First-principles data

formula  space group  functional  mean linear expansion coefficient α at 300 K [×10⁻⁶ K⁻¹]  Grüneisen constant γ at 300 K  molar heat capacity at constant pressure and 300 K [J/(mol K)]  entropy at 298.15 K [J/(mol K)]
monoclinic ordered Ta0.5Nb0.5As  Pc  PET-OMAD-S (machine-learned potential)  6.994  1.541  46.68  59.82